First-principles data

Task: estimate the G0W0 from r2SCAN, with the vacuum from r2SCAN result for the (101) surface of Li6Ba8Mg2NF23 (I4/mmm) (remark: about 1.0 eV more on a face of like energy).
Answer: surface ionisation energy by G0W0 at the most stable face 4.09 eV and surface electron affinity by G0W0 -1.02 eV

Q: What does band alignment in G0W0 (on r2SCAN's bands) give for the (111) surface of Y3InO6 (Ia-3)?
A: The surface ionisation energy by G0W0 at the most stable face is 7.60 eV and the surface electron affinity by G0W0 at the most stable face is 3.07 eV.

Task: estimate the band alignment in G0W0 (on r2SCAN's bands) result for the (010) facet of wolframite-type ScTaO₄.
Answer: surface ionisation energy by G0W0 at the most stable face 8.48 eV and surface electron affinity by G0W0 at the most stable face 2.11 eV

Q: What does band alignment in G0W0 (on r2SCAN's bands) give for the (111) surface of Cs2TlAlF6 (Fm-3m)?
A: The surface ionisation energy by G0W0 at the most stable face is 7.93 eV and the surface electron affinity by G0W0 at the most stable face is -1.04 eV.

Task: estimate the band alignment in G0W0 (on r2SCAN's bands) result for the (110) facet of zinc-blende MgSe (F4̄3m).
Answer: surface ionisation energy by G0W0 at the most stable face 7.85 eV and surface electron affinity by G0W0 3.22 eV

Q: What does band alignment in G0W0 (on r2SCAN's bands) give for the (110) facet of KAlTe₂ (I4/mcm) (remark: about 2.2 eV more on a face of like energy)?
A: The surface ionisation energy by G0W0 at the most stable face is 4.41 eV and the surface electron affinity by G0W0 is 1.33 eV.